{"formula": "monoclinic K2FeGe3Se8", "sg": "P21, #4", "xc": "r2SCAN+D3", "remark": "D3 may have made this false; in its own antiferromagnetic order", "total magnetic moment per atom [μB per atom]": 0.00}
{"formula": "hexagonal Mg3La3Pt2Li", "sg": "P-62m, #189", "xc": "PET-OMat-S (machine-learned potential)", "isotropic shear modulus μ (Hill approximation) [GPa]": 20.13, "polycrystalline Young's modulus (Hill) [GPa]": 53.53, "C11 [GPa]": 74.46, "C12 [GPa]": 35.07, "C13 [GPa]": 45.64, "C33 [GPa]": 70.99}
{"formula": "R-3m SrZrN2 (10-14) grown on Fd-3m ZnAl2S4 (110)", "xc": "r2SCAN+rVV10 with HSE06 band edges", "valence band offset (SrZrN2 relative to ZnAl2S4) [eV]": 2.23, "conduction band offset (SrZrN2 relative to ZnAl2S4) [eV]": -0.03}
{"formula": "CaAg3Ga", "sg": "I4mm", "case": "on the lattice of SrAg3Ga", "xc": "PBEsol", "density of states within about 0.2 eV of the Fermi energy [states/eV per atom]": 0.447, "Drude plasma energy ħω_p averaged over directions [eV]": 5.378, "Drude ħω_p (ab-plane component) [eV]": 5.717, "intraband plasma frequency ωp (E ∥ c) [eV]": 4.628, "ρ × λ (directional average) [10⁻¹⁶ Ω m²]": 13.39, "in-plane ρλ product [10⁻¹⁶ Ω m²]": 11.79}